Computed values

Within r2SCAN+rVV10, CaLa4Sb5 in #71 is found to have a band center ε_5p − E_F of occupied Sb states of -1.17 eV.

Sr2MgBi2 in Cmc21 (at 600 K) was studied in r2SCAN+rVV10, where its median mean free path of heat-carrying phonons equals 13 nm, its thermal-conductivity-weighted median phonon group velocity equals 1.5 km s⁻¹ and its median relaxation time of heat-carrying phonons equals 7.5 ps.

PtSnSe in #198 was studied in DFT-r2SCAN, where its electron effective mass m* equals 1.40 mₑ.

SrVO2(PO4) in #14 (absolute temperature 600 K) was studied in DFT-r2SCAN, where its frequency ω at which the normalized cumulative κ_L reaches 50% equals 52 cm-1 and its frequency ω at which the normalized cumulative κ_L reaches 90% equals 256 cm-1.

PaPuGa6 in P-6m2 was studied in DFT-r2SCAN, where its plasma energy equals 2.68 eV, its root-mean-square Fermi velocity equals 3.14 ×10⁵ m/s, its interconnect figure of merit ρλ equals 25.0 ×10⁻¹⁶ Ω m², its lowest plasma frequency ω_p equals 2.14 eV, its max. plasma freq. equals 3.51 eV and its product of bulk resistivity and mean free path (ρ_0λ) along the optimal axis equals 16.9 ×10⁻¹⁶ Ω m².

The H(i) defect in ullmannite-type IrSbSe was studied in r2SCAN with HSE06 band edges, where its (1+/1-) charge transition level above the VBM equals 1.48 eV and its (1+/1-) charge transition level below the CBM equals 0.42 eV.

Within r2SCAN+rVV10 with HSE06 band edges, the rock salt-structured CaO(001)–Ag(111) interface is found to have a barrier height Φ_Bn of 3.01 eV.

Bi3Te2Se2 in #12 was studied in r2SCAN+rVV10, where its ΔE_f equals -0.21 eV per atom.